First-principles data

## KTc₂O₂F₉ (P2/c)
r2SCAN+rVV10 results
depth of the opposite-spin VBM below the overall VBM: 2.37 eV
opposite-spin conduction band edge above the CBM: 0.25 eV